- Li₂Mg₂S₃ [No. 166]: r²SCAN+rVV10 density 2.31 g cm⁻³, E_compound − E_competing phases 22 meV per atom, E_coh per atom 3.90 eV per atom
- NaPbYF6 [P42nm]: r2SCAN mean net atomic charge of Na from Bader analysis 0.91 e, mean net atomic charge of Pb from Bader analysis 1.62 e, mean net atomic charge of Y from Bader analysis 2.39 e, mean net atomic charge of F from Bader analysis -0.82 e
- Fm-3m LiF(100) on C2/m Al2O3(100): r²SCAN+rVV10 interface separation energy 1.41 J m-2, shortest interfacial contact distance 1.97 angstrom, interfacial dipole -1.40 eV
- palladium diarsenide [No. 205]: r2SCAN average QTAIM atomic volume of Pd 17.0 Å^3, average QTAIM atomic volume of As 18.9 Å^3
- Mg₃Mn₂O₈ [No. 64]: r²SCAN+U hole effective mass along the b axis 2.5 m_e, m_h* along a 3.7 m_e, m_h* along c 4.3 m_e
- Al₂Se₂S [No. 12], temperature: 600 K: r²SCAN+rVV10 size of cubic forces relative to harmonic forces in per cent for classical thermal motion 24, 4ph percentage of the scattering rate of heat-carrying modes 12, coherence contribution to lattice thermal conductivity in percent 11
- Er₃CuGe₃ [No. 12], (20-1)-oriented surface: r2SCAN r2SCAN molecular adsorption energy of CH₄ -0.21 eV
- Zr₂CuAu₃Al₂ [No. 156]: r2SCAN 450 nm reflectance 49 %, 550 nm reflectance 49 %, 633 nm reflectance 49 %, 650 nm reflectance 49 %
- Ag₃Zn₁₃ [No. 38]: r2SCAN ΔE_f 0.01 eV per atom
- CoPt(100) deposited on cubic ZrO₂(110): r²SCAN+rVV10 with HSE06 band edges (remark: this method failed a lab check: a barrier's change between two metals on one substrate) φ_Bp 3.50 eV
- cubic gallium arsenide, S-Si pair (SAs–SiGa): HSE06 (+2/+1) double donor level above the valence band 1.01 eV, (+2/+1) double donor level below the conduction band 0.34 eV, (+1/0) donor level above the valence band 1.03 eV, (+1/0) donor level below the conduction band 0.32 eV
- MgTi₃Pd₁₂ [No. 123]: r2SCAN plasma frequency ω_p 3.09 eV, root-mean-square Fermi velocity 3.37 ×10⁵ m/s, λ × ρ_0 20.4 ×10⁻¹⁶ Ω m², smallest intraband plasma frequency 2.27 eV, highest plasma frequency ω_p in any direction 3.43 eV, ρ × λ (best axis) 17.6 ×10⁻¹⁶ Ω m²